Calculated properties

crystal, symmetry, case, method, remark, result
ZnFe5O8, No. 216, -, r2SCAN meta-GGA, -, energy above hull 14 meV/atom; cohesive energy 5.04 eV/atom; density 5.31 g/cm³
Ta2NiTe5, No. 63, -, r2SCAN+rVV10, -, interband ε2 (3 eV) 7.7; interband ε2 (5 eV) 8.8
Li7SbO6, No. 146, -, r2SCAN meta-GGA, -, electron density of states mass 0.67 m_e; effective density of conduction states at 300 K 1.4e+19 per cm³; distance to the next conduction band 3.12 eV; hole mass 14 m_e; hole density of states mass 26 m_e; effective density of valence states at 300 K 3.3e+21 per cm³
KBePO4, No. 33, conduction electrons, HSE06+SOC, -, Seebeck coefficient at 600 K (doping 1e+18 per cm³) -506 μV/K; Seebeck coefficient at 600 K (doping 1e+19 per cm³) -310 μV/K; Seebeck coefficient at 600 K (doping 1e+20 per cm³) -132 μV/K
AgMg2GaO4, No. 121, -, SOGGA, -, lowest optical phonon at the zone centre (negative if imaginary) 81.65 cm⁻¹
Li4CrVTe2O12, P1, -, r2SCAN meta-GGA, -, energy above hull 56 meV/atom; cohesive energy 4.54 eV/atom; density 4.96 g/cm³; formation energy with spin-orbit coupling -1.875 eV/atom
Mn3Sn2Al, No. 65, -, PET-OMat-S (machine-learned potential), not the ground state, lowest optical phonon at the zone centre (negative if imaginary) 104.7 cm⁻¹
Y3Ag3TeS8, No. 166, -, r2SCAN+SOC, -, undoped Seebeck coefficient with scattering by density of states (900 K) -418 μV/K
La3P2S, No. 71, -, r2SCAN+rVV10, -, nearest neighbours (La–P) 2.97 Å; nearest neighbours (La–S) 2.99 Å
BaAg2MnO6, P-1, -, r2SCAN+U, the magnetic order is undecided, largest atomic moment 2.62 μB; magnetisation 0.24 T; lead of parallel spins over the best other order 0.0 meV per magnetic atom
Ni2RhCu, P4/mmm, -, r2SCAN meta-GGA, -, energy of formation 0.04 eV/atom
BiSbTe3, No. 10, Ta_Bi, HSE06 hybrid DFT, further charges may be stable, transition level above valence band (+2/+1) 0.40 eV; transition level below conduction band (+2/+1) 0.24 eV; transition level above valence band (+1/0) 0.55 eV; transition level below conduction band (+1/0) 0.09 eV
Sr4Bi2O, No. 139, -, r2SCAN+SOC, -, r2SCAN gap with the coupling 0.74 eV
RbLi5H4At2, No. 21, -, DSH, -, calculated smallest direct gap 5.289 eV
Ce6ZnSi2S14, No. 143, -, r2SCAN meta-GGA, -, energy above hull 0.0 meV/atom; cohesive energy 5.20 eV/atom; density 4.48 g/cm³
monolayer In2Se3-tet stacked on monolayer MoSSe, -, -, r2SCAN+rVV10, -, binding energy 14.52 meV/Å²; spacing 3.524 Å; interface dipole -0.009 eV